1. orthorhombic In8AgAu (C222): MACE-MPA-0 (machine-learned potential) unit-cell volume (Z = 2) 515.2 Å³